Calculated properties

Formula  Symmetry  Method  Result
AlZn₆Ag₅  Immm  DFT (r2SCAN)  hyperbolic window width 0.00 eV; ⟨ε2^inter⟩ (800–2500 nm) 32
Ba₄N₁₂Te  R3̄  DFT (r2SCAN)  ratio of absorption cross-section to particle volume for a small sphere suspended in water at wavelengths of 400 to 700 nm 24 μm²/μm³; ratio of absorption cross-section to particle volume for a small sphere suspended in water at wavelengths of 700 to 1350 nm 18 μm²/μm³
Y2CoP  P21/m  DFT (r2SCAN)  occupation n_4d per Y atom 2.1; centre of gravity of the occupied Y 4d states with respect to the Fermi energy -2.14 eV; occupation n_3d per Co atom 7.8; centre of gravity of the occupied Co 3d states with respect to the Fermi energy -2.01 eV; occupation n_3p per P atom 4.0; centre of gravity of the occupied P 3p states with respect to the Fermi energy -3.65 eV
cesium bismuthide (Cs₃Bi)  Fm3̄m  r2SCAN and r2SCAN+rVV10  high-frequency relative permittivity 7.15; phonon contribution to the static permittivity 9.09; refractive index n 2.67; refractive index anisotropy (Δn) 0.000; reflectivity below the band gap 0.208; electronic polarizability volume 31.4 Å³ per formula unit